Computed values

According to HSE06+BSE, BaCa2S3 [P-3m1, no. 164] has a refractive index at 589 nm with excitons of 2.444.

According to HSE06+BSE, ordered RbCl0.25Br0.75 [Pm-3m, no. 221] (-1.2% strain applied along the [110] axis) has a refractive index at 589 nm with excitons of 1.760.

According to G0W0+BSE, HfZr2GeO8 [Cmm2, no. 35] has a refractive index at 589 nm with excitons of 2.144.